According to OFR2, MgSn2Se2Te (Fmm2) has a hole mass (harmonic mean over directions) of 0.185 m_e. At the mBEEF level, cubic Ca2TiPbO6 (Fm-3m) shows a hole mass (harmonic mean over directions) of 1.251 m_e. According to LDA, C4H4FN3O (P21/c) has a hole mass (harmonic mean over directions) of 3.106 m_e. According to r²SCAN+D3(BJ)-ATM, BaO4IBr (Aea2) has a hole mass (harmonic mean over directions) of 1.458 m_e and a highest zone-centre vibration of the computed cell of 741.3 cm⁻¹. At the PBEsol level, Sn2HfSiO8 (C2/m) shows a hole mass (harmonic mean over directions) of 1.692 m_e, a shear modulus (Hill average) of 106.7 GPa, a Young's modulus (Hill average) of 274.3 GPa, a Poisson's ratio (Hill average) of 0.285 and a longitudinal speed of sound in a polycrystal of 7.043 km/s. According to r²SCAN-L, rhombohedral Al4P3N (R3m) has a hole mass (harmonic mean over directions) of 0.422 m_e. According to r²SCAN, monoclinic SnO2 (P21/c) (remark: doubtful) has a hole mass (harmonic mean over directions) of 3.349 m_e. According to GLLB-SC, hexagonal CsSrCO3F (P-6m2) (ε_biax = -3% in the (11-20) plane, all other strains zero) (remark: doubtful) has a hole mass (harmonic mean over directions) of 2.742 m_e.